Ca<sub>4</sub>Ti<sub>3</sub>SnSi<sub>4</sub>O<sub>20</sub> (P-1, #2) by r2SCAN → bulk modulus 132 GPa
Ni<sub>7</sub>Pd<sub>5</sub> (C2/m, #12) by r2SCAN → bulk modulus 185 GPa
KNa<sub>4</sub>Ag<sub>3</sub>F<sub>12</sub> (Im-3, #204) by r2SCAN → bulk modulus 44 GPa
Ba<sub>2</sub>SnSb<sub>2</sub> (Immm, #71) by r2SCAN+rVV10 → bulk modulus 39 GPa